First-principles data

Crystal, Symmetry, Theory, Result
SrTa₄O₁₁, No. 182, r2SCAN meta-GGA, average linear thermal expansion coefficient at 100 K 2.2 10⁻⁶/K; average linear thermal expansion coefficient at 200 K 3.7 10⁻⁶/K; average linear thermal expansion coefficient at 300 K 4.8 10⁻⁶/K; average linear thermal expansion coefficient at 400 K 5.4 10⁻⁶/K; average linear thermal expansion coefficient at 500 K 5.7 10⁻⁶/K; average linear thermal expansion coefficient at 700 K 6.1 10⁻⁶/K
La₇Mo₇O₃₀, No. 148, r²SCAN+U, average linear thermal expansion coefficient at 1000 K 9.4 10⁻⁶/K; average linear thermal expansion coefficient at 1300 K 9.4 10⁻⁶/K
Ti3GeO8, C222, r2SCAN meta-GGA, average linear thermal expansion coefficient at 1300 K 6.9 10⁻⁶/K